First-principles data

* PbMg$_{6}$O$_{8}$ (Cmmm, no. 65): DFT-r2SCAN volume of the conventional unit cell 319.8 Å³, number of formula units Z 2, volume per atom 10.66 Å³
* Ca2HfZrSb4 (P2/m): DFT-PBEsol unit cell volume 216.2 Å³, number of formula units Z 1
* Ir$_{3}$Rh (P4/mmm, no. 123): r2SCAN+SOC unit cell volume (4 atoms) 56.42 Å³
* chalcopyrite Ga$_{2}$AsSb: DFT (LDA) cell volume V 397.5 Å³, number of formula units Z 4
* Sr$_{3}$Ga$_{2}$O$_{6}$ (I4/mmm, no. 139): HISS cell volume 294.1 Å³, number of formula units Z 2
* Hf$_{2}$Nb$_{2}$CN$_{3}$ (P4/mmm, no. 123): SevenNet-0 (machine-learned potential) volume of the conventional unit cell 91.93 Å³, number of atoms in the cell 8
* Al3GaS4Se2 (Cm): DFT-PBEsol volume of the unit cell 481.5 Å³, number of formula units Z 2, volume per atom 24.08 Å³
* HfNi15Ge4 (P4/mmm): DFT-r2SCAN cell volume (Z = 1) 226.8 Å³, volume per atom 11.34 Å³
* AgBiOBr$_{2}$ (P2$_{1}$/m, no. 11): r2SCAN+rVV10 unit-cell volume 217.9 Å³, number of formula units Z 2, volume per atom 21.79 Å³
* AlGaN$_{2}$ (Pmn2$_{1}$, no. 31): MS-B86bl conventional cell volume 88.12 Å³, number of formula units Z 2
* MoGa (Pnma, no. 62): DFT-r2SCAN conventional cell volume 121.8 Å³, number of formula units Z 4
* aluminum (Al): DFT (LDA) conventional cell volume (4 atoms) 63.20 Å³, volume per atom 15.80 Å³
* TiHfCN (R3m, no. 160): PET-OMAD-S (machine-learned potential) unit-cell volume (hexagonal axes) 128.8 Å³, number of formula units Z 3
* Co(ClO2)Cl2 (Cmcm): r2SCAN+U volume of the unit cell 489.8 Å³, number of atoms in the cell 24
* GaB3N2P2 (P3m1): rev-vdW-DF2 unit cell volume 112.7 Å³, number of atoms in the cell 8, volume per atom 14.08 Å³
* ordered SnSe$_{0.5}$S$_{0.5}$ (Pmn2$_{1}$, no. 31): r2SCAN+rVV10 conventional cell volume (8 atoms) 207.2 Å³
* θ-Fe4Al13 (C2/m): vdW-DF2 cell volume V 1520 Å³, number of formula units Z 6
* ZrCrN$_{2}$ (P$\bar{3}$m1, no. 164): DFT-PBEsol (remark: not the ground state) unit cell volume 41.53 Å³, number of atoms in the cell 4
* Fe$_{2}$Co$_{3}$Ni$_{3}$ (P$\bar{4}$m2, no. 115): PET-OMat-S (machine-learned potential) unit-cell volume 87.96 Å³, number of formula units Z 1
* Ba$_{2}$La$_{2}$Se$_{5}$ (Pnma, no. 62): DFT-r2SCAN unit cell volume 1234 Å³, number of formula units Z 4
* SmRhH$_{6}$ (R$\bar{3}$m, no. 166): DFT-r2SCAN volume of the unit cell (hexagonal axes, 24 atoms) 205.4 Å³
* Ba$_{2}$MgIrO$_{6}$ (Fm$\bar{3}$m, no. 225): PET-OMat-S (machine-learned potential) (remark: not the ground state) unit cell volume 546.5 Å³, number of formula units Z 4
* Ru$_{3}$CuAl$_{6}$ (Amm2, no. 38): r2SCAN+D3(BJ)-ATM volume of the unit cell 268.6 Å³, number of formula units Z 2
* ZnVO3 (Cmcm): DFT-r2SCAN volume of the unit cell (Z = 4) 278.1 Å³
* YCo$_{4}$Ge (Cmmm, no. 65): DFT-r2SCAN unit cell volume 173.5 Å³, number of formula units Z 2, volume per atom 14.46 Å³
* MgTiCu$_{2}$ (Fm$\bar{3}$m, no. 225): DFT (LDA) unit cell volume 217.8 Å³, number of formula units Z 4
* TlYS$_{2}$ (R$\bar{3}$m, no. 166): r2SCAN+rVV10 conventional cell volume (hexagonal axes) 309.1 Å³, number of atoms in the cell 12
* KSnAs (P6$_{3}$mc, no. 186): DFT-PBE volume of the unit cell 195.9 Å³, number of formula units Z 2
* K$_{2}$TaBr$_{6}$ (Fm$\bar{3}$m, no. 225): DFT-r2SCAN volume of the unit cell (Z = 4) 1151 Å³, volume per atom 31.98 Å³
* InB$_{5}$P$_{6}$ (R3, no. 146): SCAN cell volume V (hexagonal axes) 486.3 Å³, number of atoms in the cell 36
* Li2CuTaTe4 (P-42m): PET-OMat-S (machine-learned potential) unit cell volume 261.5 Å³, number of atoms in the cell 8
* silicon carbide (SiC) (P3m1, no. 156): DFT-PBEsol volume of the conventional unit cell 103.5 Å³, number of formula units Z 5